Simulation summary

Ac2CuGa [Fm-3m]
functional: r2SCAN
ρ_calc: 8.40 g/cc
crystal binding energy relative to isolated atoms: 3.74 eV atom⁻¹
total DOS at the Fermi energy: 0.738 per eV per atom

Gd4CBi2 [I4/mmm]
functional: r2SCAN
ρ_calc: 9.14 g/cc
formation energy with respect to competing phases: -30 meV atom⁻¹
crystal binding energy relative to isolated atoms: 4.84 eV atom⁻¹
total DOS at the Fermi energy: 0.35 per eV per atom